## Ti2Si5 (space group I4/mmm)
DFT-r2SCAN results
net magnetic moment: 0.00 μB per formula unit